Computed values

takedaite (calcium orthoborate) / r2SCAN0 / volume of the unit cell (hexagonal axes) 750.4 Å³ / number of formula units Z 6
SnAlSeS (space group Ima2) / TM / volume of the unit cell 385.2 Å³ / number of formula units Z 4
CuRhIrBa (space group R3m) / PET-OMat-S (machine-learned potential) / unit-cell volume (hexagonal axes, 12 atoms) 276.2 Å³
γ′-Fe4C / PET-OMat-S (machine-learned potential) / volume of the conventional unit cell 53.22 Å³ / number of formula units Z 1